{"compound": "ScVGe", "space_group": "I4/mmm", "system": "double counting: fixed, bands: r2scan, kelvin: 600", "method": "r2SCAN+DMFT at 600 K with a fixed double counting, paramagnetic", "DMFT bandgap Eg in the PM phase [eV]": 0.0, "mass renormalisation factor within DMFT": 1.30, "electronic specific heat coefficient γ per formula unit from dynamical mean-field theory [mJ/(mol K²)]": 9.6, "largest long-time local moment (z component, paramagnetic DMFT) [μB]": 0.50, "maximum instantaneous local moment along a single axis (DMFT) [μB]": 1.91}
{"compound": "rhombohedral LiMn2N3 (lithium manganese nitride)", "space_group": "R-3m", "system": "double counting: following, bands: pbesol, kelvin: 600", "method": "PBEsol+DMFT at 600 K, paramagnetic", "DMFT bandgap Eg in the PM phase [eV]": 0.0, "mass renormalisation factor within DMFT": 2.80, "electronic specific heat coefficient γ per formula unit from dynamical mean-field theory [mJ/(mol K²)]": 49.1, "largest long-time local moment (z component, paramagnetic DMFT) [μB]": 1.30, "maximum instantaneous local moment along a single axis (DMFT) [μB]": 2.33}
{"compound": "rhombohedral Mn3FeSi4 (manganese iron silicide)", "space_group": "R3", "method": "r2SCAN+DMFT at 600 K with a fixed double counting, paramagnetic", "DMFT bandgap Eg in the PM phase [eV]": 0.0, "maximum instantaneous local moment along a single axis (DMFT) [μB]": 1.89, "largest long-time local moment (z component, paramagnetic DMFT) [μB]": 0.53}
{"compound": "LiV7As8", "space_group": "C2/m", "system": "double counting: fixed, bands: pbesol, kelvin: 600", "method": "PBEsol+DMFT at 600 K with a fixed double counting, paramagnetic", "DMFT bandgap Eg in the PM phase [eV]": 0.0, "largest long-time local moment (z component, paramagnetic DMFT) [μB]": 1.49, "maximum instantaneous local moment along a single axis (DMFT) [μB]": 2.28}
{"compound": "Ti3GaC", "space_group": "Cmcm", "method": "PBEsol+DMFT at 600 K with a fixed double counting, paramagnetic", "DMFT bandgap Eg in the PM phase [eV]": 0.0, "mass renormalisation factor within DMFT": 1.20, "electronic specific heat coefficient γ per formula unit from dynamical mean-field theory [mJ/(mol K²)]": 9.8, "maximum instantaneous local moment along a single axis (DMFT) [μB]": 1.59, "largest long-time local moment (z component, paramagnetic DMFT) [μB]": 0.10}